{"formula": "cubic PdGe", "sg": "Pm-3m, no. 221", "xc": "DFT-r2SCAN", "E_f [eV atom⁻¹]": -0.15}